hafnium silicon aluminum oxynitride glass (Si/(Hf+Si+Al) = 0.38, Al/(Hf+Si+Al) = 0.06, N/(N+O) = 0.43) by r²SCAN+rVV10 (remark: a learned potential made the glass) → ρ 7.069 g/cm3, tensile modulus 159.895 GPa, average cation coordination number 5.129, mean nearest-neighbour bond distance 1.991 Å, ΔE<sub>form</sub> -2.507 eV/atom